Computed values

[r2SCAN+D3(BJ)] NaO6YZr2 (No. 38): unit cell volume (Z = 2) = 277.0 Å³